In2AlP3 [Imm2] | DFT (r2SCAN) | cell volume (12 atoms) 286.1 Å³
rhombohedral ordered Ba0.5Sr0.5F [R-3m, rhombohedral] | PBEsol0 | cell volume (hexagonal axes, 12 atoms) 329.6 Å³